Computed values

2H-WSe2 [P6_3/mmc], substitutional Ta impurity at the W site by HSE06 (remark: shallow levels aren't counted) => only stable defect charge -1 e
diamond cubic Si, Te on a lattice site adjacent to a Si self-interstitial by HSE06 (remark: the host may rearrange around Te_Si–Si_i(0); shallow levels aren't counted) => only stable defect charge 0 e